Computed values

Crystal, Space group, Case, Theory, Result
BiPdSe, P3m1, -, r2SCAN, unscreened Drude ħω_p 5.41 eV; minimum unscreened ħω_p over polarizations 4.58 eV; lowest plasmon energy 17.01 eV; localized surface plasmon resonance quality factor −ε1/ε2 at 633 nm 0.17; solar-weighted absorptance of an optically thick sample 35 %; visible light transmission (VLT) through a 10 nm film 16 %
Ni2HfGeO6, R3, -, r2SCAN+U, Ni-projected ⟨ωph⟩ 229 cm⁻¹; Hf-projected ⟨ωph⟩ 158 cm⁻¹; Ge-projected ⟨ωph⟩ 275 cm⁻¹; O-projected ⟨ωph⟩ 471 cm⁻¹
Sm2Cr2C3, C2/m, "(20-1) facet, outermost layer Sm, subsurface C and, on the other side, outermost layer C, subsurface Cr", r2SCAN, average surface energy of the two slab faces 1.71 J/m^2; isotropic part of the mean tensile surface stress -0.2 N/m
MgBeSn2As4, I-4, -, B3LYP, formation enthalpy -0.33 eV per atom
Mg4Se3S, Pmn21, CB electrons, r2SCAN+SOC, thermopower S with 1e+18 carriers/cm³ at 300 K -307 uV/K; thermopower S with 1e+19 carriers/cm³ at 300 K -131 uV/K; thermopower S with 1e+20 carriers/cm³ at 300 K -34 uV/K
RaNpS3, Pnma, -, r2SCAN+rVV10, saturation magnetisation μ_0M_s 0.25 T
Dy4O4(BO3)Cl, P21/c, -, r2SCAN, minimum B–O interatomic distance 1.36 Å; minimum Dy–O interatomic distance 2.20 Å; minimum Dy–Cl interatomic distance 2.87 Å
HfNF, P21/c, -, r2SCAN, C44 60.5 GPa; C55 41.4 GPa; C66 50.5 GPa; C15 53.3 GPa; C25 15.6 GPa; C35 -33.5 GPa